DFT results

| compound | space group | functional | magnetization M [μB per atom] |
|---|---|---|---|
| tetragonal SrRhAl4Ge2 | P4/mmm | r²SCAN | 0.0 |
| CaAg2NiF6 | Pmmn | r2SCAN+U | 0.2 |
| cubic Ca6Al2NF | Fm-3m | r²SCAN | 0.1 |
| CsTi3Bi5 | P6/mmm | PBE0 | 0.0 |